First-principles data

| Crystal | Space group | Functional | Auxiliary-field QMC cohesive energy E$_{coh}$ [eV per atom] | Relative correlation contribution to the cohesive energy [%] |
|---|---|---|---|---|
| monoclinic KTlS | P2$_1$/m | AFQMC on cohesion (with the RPA's size correction) | 2.908 | 44 |
| tetragonal Ca$_2$BeN$_2$ | I4/mmm | AFQMC on cohesion (with the RPA's size correction) | 4.44 | 40 |
| rhombohedral Sr$_3$GeN$_3$ | R$\bar{3}$ | AFQMC on cohesion (with the RPA's size correction) | 4.14 | 52 |
| cubic ordered Mg$_{0.75}$Zn$_{0.25}$O | Pm$\bar{3}$m | AFQMC on cohesion (with the RPA's size correction) | 4.81 | 33 |